First-principles data

Q: What does r²SCAN give for SrMgO2 [Cmcm]?
A: The density is 4.285 g/cm³, the mean distance to the nearest neighbour is 2.117 Å, the lattice constant a is 3.351 Å, the lattice constant b is 11.45 Å, the lattice constant c is 5.815 Å and the mean distance from the Mg site to its 4 nearest neighbours is 1.967 Å.

Task: estimate the r2SCAN+rVV10 result for CuC32N8Cl16 [C2/m].
Answer: energy above hull 150 meV/atom, cohesive energy 5.44 eV/atom and density 2.25 g/cm³

Task: estimate the r²SCAN result for LuMn6Ge6 [P6/mmm].
Answer: electrons per atom (filled shells, Lu 5d) 2.5, band centre from the Fermi level (filled shells, Lu 5d) -3.34 eV, electrons per atom (filled shells, Lu 4f) 14, band centre from the Fermi level (filled shells, Lu 4f) -4.66 eV, electrons per atom (filled shells, Mn 3d) 5.9 and band centre from the Fermi level (filled shells, Mn 3d) -2.09 eV

Task: estimate the PBEsol, at the ground state's structure result for Rb2Y3BO4N2 [R-3m].
Answer: estimated depth of Ce³⁺'s 5d level below the conduction band 0.49 eV

Q: What does r2SCAN shifted to the HSE06 gap give for TlMnPaO6 [P312]?
A: The refractive index at long wavelengths is 2.38, the electronic permittivity is 5.64, the refractive index at 589 nm is 2.50, the birefringence at long wavelengths is 0.040, the birefringence at 589 nm is 0.040 and the Abbe number is 15.

Q: What does r²SCAN give for Dy2OS2 [Pnma]?
A: The rms displacement at 298 K (Dy, a) is 0.082 Å, the rms displacement at 298 K (Dy, b) is 0.074 Å, the rms displacement at 298 K (Dy, c) is 0.076 Å, the rms displacement at 298 K (O, a) is 0.077 Å, the rms displacement at 298 K (O, b) is 0.075 Å and the rms displacement at 298 K (O, c) is 0.076 Å.

Q: What does r2SCAN+rVV10 give for Cs4Th2(P2S6)3 [P-1]?
A: The gap slope with pressure is 25.1 meV/GPa, the calculated gap slope with log volume is -0.48 eV, the calculated least direct gap slope with log volume is -0.19 eV and the hydrostatic bulk modulus is 19.0 GPa.

Q: What does PET-MAD-S 1.6 (machine-learned potential) give for RhPdCuAl [F-43m] (at 6 GPa) (remark: without LO-TO splitting)?
A: The top optical phonon is 301 cm-1.

Q: What does HSE06 give for Sr2CaPaO6 [P21/c]?
A: The calculated least direct gap is 0.55 eV.

Task: estimate the r²SCAN result for Al5C3N [P6_3/mmc].
Answer: compliances at 0 K (S11 + S12) 2.34 1/TPa, compliances at 0 K (S13) -0.55 1/TPa and compliances at 0 K (S33) 3.27 1/TPa

Q: What does r²SCAN give for WPd12In3 [P4/mmm]?
A: The field gradient Vzz (W) is 3.70 ×10²¹ V/m² and the field gradient's asymmetry (W) is 0.00.

Task: estimate the r2SCAN+rVV10 result for Y4AsTe3 [I4/mmm].
Answer: wavelength (dip in reflectance) 600 nm and reflectance (dip in reflectance) 12 %

Q: What does r²SCAN give for Ru(TeO3)2 [P2_1/c] (at 300 kelvin)?
A: The lattice thermal conductivity within one 100 nm grain (a) is 4.7 W/(m K), the lattice thermal conductivity within one 100 nm grain (b) is 2.0 W/(m K) and the lattice thermal conductivity within one 100 nm grain (c) is 3.0 W/(m K).

Q: What does r²SCAN give for NbAu4Zn3 [P4/mmm]?
A: The mean Bader basin volume (Nb) is 14.6 Å³, the mean Bader basin volume (Au) is 19.9 Å³ and the mean Bader basin volume (Zn) is 11.5 Å³.

Task: estimate the r²SCAN result for CdGaPS [R3m] (at 600 K).
Answer: lattice thermal conductivity within one 100 nm grain (a) 5.2 W/(m K), lattice thermal conductivity within one 100 nm grain (b) 5.2 W/(m K) and lattice thermal conductivity within one 100 nm grain (c) 3.2 W/(m K)

Task: estimate the GLLB-SC result for CBr3F [Pnma].
Answer: calculated band gap 5.2 eV